Calculated properties

[MACE-MPA-0 (machine-learned potential)] YScHf₂P₄ [P2/m], neutral scandium vacancy defect, 32-atom simulation cell, with respect to the elemental phases: defect formation enthalpy ΔHf = 3.4 eV
[r2SCAN meta-GGA] Ca3YAl8 [P3m1], neutral Al-on-Ca antisite (next to 12 Al, 1 Ca and 3 Y), 36-atom cell, from the pure elements: defect formation enthalpy ΔHf = 1.6 eV